r²SCAN run on CaHf3B8 [P6/mmm] finished: theoretical density = 8.80 g/cm^3, crystal binding energy relative to isolated atoms = 6.78 eV atom⁻¹, DOS at the Fermi level = 0.178 per eV per atom
WC run on L12 Ni3In, spins ferromagnetic finished: total magnetic moment per atom = 0.16 μB/atom
r2SCAN+D3(BJ)-ATM run on Y3Sb2Te [P-3m1], (11-20) surface, 8.6 Å film finished: γ_surf = 1.16 J/m2
r²SCAN run on CrVO4-type InVO4 finished: temperature derivative of the energy gap at room temperature = -0.68 meV/K, energy gap shift due to zero-point motion = -478 meV, band-gap renormalisation ΔEg at room temperature = -594 meV, change in band gap from 0 to 300 K = -116 meV, average electronic dielectric constant = 3.90